Simulation summary

- AgGa<sub>5</sub>Se<sub>4</sub>S<sub>4</sub> [P-42m, #111]: DFT (r2SCAN) NLO coefficient d<sub>powder</sub> 18.6 pm/V, largest nonlinear optical coefficient d with fundamental and second harmonic polarised in the same direction 25.4 pm/V, Miller's delta 0.126 pm/V
- YScSi<sub>2</sub>O<sub>7</sub> [C2, #5]: DFT (r2SCAN) NLO coefficient d<sub>powder</sub> 0.70 pm/V, largest nonlinear optical coefficient d with fundamental and second harmonic polarised in the same direction 0.94 pm/V, Miller's delta 0.064 pm/V
- ordered ZnGe<sub>0.5</sub>Si<sub>0.5</sub>As<sub>2</sub> [I-4, #82]: DFT (r2SCAN) NLO coefficient d<sub>powder</sub> 122 pm/V, largest nonlinear optical coefficient d with fundamental and second harmonic polarised in the same direction 167 pm/V, Miller's delta 0.088 pm/V
- half-Heusler TaRuSb: DFT (r2SCAN) NLO coefficient d<sub>powder</sub> 32.8 pm/V, largest nonlinear optical coefficient d with fundamental and second harmonic polarised in the same direction 44.8 pm/V, optical refractive index 4.199, Miller's delta 0.007 pm/V
- LiB<sub>6</sub>C [Amm2, #38]: DFT (r2SCAN) NLO coefficient d<sub>powder</sub> 1.35 pm/V, largest nonlinear optical coefficient d with fundamental and second harmonic polarised in the same direction 1.88 pm/V, Miller's delta 0.006 pm/V
- zinc indium telluride (ZnIn<sub>2</sub>Te<sub>4</sub>) [I-4, #82]: DFT (r2SCAN) NLO coefficient d<sub>powder</sub> 79.3 pm/V, largest nonlinear optical coefficient d with fundamental and second harmonic polarised in the same direction 108 pm/V, Miller's delta 0.171 pm/V
- ordered AgGaTe<sub>1.5</sub>Se<sub>0.5</sub> [C2, #5]: DFT (r2SCAN) NLO coefficient d<sub>powder</sub> 113 pm/V, largest nonlinear optical coefficient d with fundamental and second harmonic polarised in the same direction 165 pm/V, Miller's delta 0.188 pm/V
- Zn3SeS2 [Cc]: DFT (r2SCAN) NLO coefficient d<sub>powder</sub> 11.2 pm/V, largest nonlinear optical coefficient d with fundamental and second harmonic polarised in the same direction 15.3 pm/V, Miller's delta 0.104 pm/V